- TiVAg (I4/mmm, no. 139): r2SCAN first-neighbor distance r(V–V) 2.52 Å, minimum titanium–vanadium bond distance d_min 2.67 Å, first-neighbor distance r(Ag–Ag) 2.71 Å
- TaRuPt4 (F-43m, no. 216): SevenNet-0 (machine-learned potential) lowest zone-center optical phonon frequency (negative if imaginary) -108.9 1/cm
- La2Pt4GeSb3 (P-4m2, no. 115): r2SCAN ρλ along the worst axis 33.1 ×10⁻¹⁶ Ω m²
- TaNb3Pt4Si4 (Pm, no. 6): PET-OMat-S (machine-learned potential) transverse wave speed cT in a polycrystalline solid 2.689 km/s, elastic-constant Debye temperature TD 360.6 K
- Mg/Si(110) interface: r2SCAN interface energy 0.59 J/m2
- Cs2KMg2F7 (I4/mmm, no. 139): r2SCAN Cs-site Vzz 5.36 ×10²¹ V/m², η of the EFG at Cs 0.00, Cs quadrupolar coupling constant CQ (absolute value) 0.444 MHz, maximum cesium nuclear quadrupole resonance (NQR) frequency 0.095 MHz, K-site Vzz -0.12 ×10²¹ V/m², η of the EFG at K 0.00
- MnNb2O6 (C2/m): r2SCAN+U mean net atomic charge of Mn from Bader analysis 1.62 e, mean net atomic charge of Nb from Bader analysis 2.82 e, mean net atomic charge of O from Bader analysis -1.21 e
- TmPtAl (Pnma, no. 62): r2SCAN ρλ along the worst axis 25.9 ×10⁻¹⁶ Ω m²
- CrMnAl (I4mm, no. 107), Fe-for-Cr substitution, substituted fraction x = 1/9: PBEsol DOS within ~0.4 eV of EF 0.649 states/eV per atom
- MgCd4Te5 (I-4m2, no. 119): r2SCAN+rVV10 shifted to the HSE06 gap refractive index n (λ → ∞) 2.59, electronic dielectric constant 6.69, n(589 nm) 2.93, optical anisotropy Δn in the long-wavelength limit 0.002, birefringence Δn at 589 nm 0.004, energy at which direct absorption first reaches 1 per micrometre 1.89 eV
- ScGeSi (Cmcm): r2SCAN optical reflectivity R at 450 nm 54 %, optical reflectivity R at 550 nm 53 %, optical reflectivity R at 633 nm 57 %, optical reflectivity R at 650 nm 58 %
- Li2NiCr3O8 (R-3m): HSE06 magnitude of the largest Cr magnetic moment within atomic spheres 1.81 μ_B, magnitude of the largest Ni magnetic moment within atomic spheres 1.59 μ_B
- F-43m ZnS(110) on Cmcm CaPtO3(110): r2SCAN+rVV10 work of separation per unit area 1.62 J/m2, shortest interfacial contact distance 1.97 Å, interfacial dipole shift -0.287 eV
- MnGaCl5 (C2/c, no. 15): r2SCAN+U+rVV10 largest magnetic moment from the spin density integrated over an atomic sphere 4.42 μ_B, average spin splitting within 1 eV below the valence band maximum 0.026 eV, average spin splitting within 1 eV above the conduction band minimum 0.10 eV, energy change from the most favourable altermagnetic order to the most favourable competing order 0.0 meV per magnetic atom
- Cu2NbO4F (P4/nmm, no. 129): r2SCAN magnetic moment per atom 0.00 μB per atom
- GeSe2 (P63mc, no. 186), biaxially strained by -3% in the (0001) plane: r2SCAN+rVV10 lowest zone-center optical phonon frequency (negative if imaginary) 21.85 1/cm